* ScZrAu₄ [P4/mmm]: r2SCAN elastic constant C11 178 GPa, elastic constant C12 141 GPa, elastic constant C13 105 GPa, elastic constant C33 277 GPa, elastic constant C44 62.2 GPa, elastic constant C66 98.5 GPa
* LaMg2InGe [I4mm]: r2SCAN elastic constant C11 91.2 GPa, elastic constant C12 38.5 GPa, elastic constant C13 40.9 GPa, elastic constant C33 88.3 GPa, elastic constant C44 36.8 GPa, elastic constant C66 42.5 GPa
* Sc4Te5S [C2/m]: r²SCAN+rVV10 elastic constant C11 98.5 GPa, elastic constant C12 22.8 GPa, elastic constant C13 22.5 GPa, elastic constant C22 77.4 GPa, elastic constant C23 26.3 GPa, elastic constant C33 68.6 GPa
* HfNiRuZn [Pmmm]: r2SCAN elastic constant C11 257 GPa, elastic constant C12 176 GPa, elastic constant C13 150 GPa, elastic constant C22 258 GPa, elastic constant C23 122 GPa, elastic constant C33 263 GPa
* SrCaPd2Al4 [Amm2]: r2SCAN elastic constant C44 30.5 GPa, elastic constant C55 29.4 GPa, elastic constant C66 62.0 GPa
* SrCa₂Rh [Pnma]: r2SCAN elastic constant C11 60.2 GPa, elastic constant C12 26.7 GPa, elastic constant C13 25.3 GPa, elastic constant C22 35.3 GPa, elastic constant C23 15.3 GPa, elastic constant C33 43.6 GPa
* Ta₄CoP [P4/mcc]: r2SCAN elastic constant C11 412 GPa, elastic constant C12 154 GPa, elastic constant C13 147 GPa, elastic constant C33 405 GPa, elastic constant C44 120 GPa, elastic constant C66 133 GPa
* BaFeSn₂F₈ [P1̄]: r²SCAN+U elastic constant C45 1.1 GPa, elastic constant C46 0.3 GPa, elastic constant C56 -0.4 GPa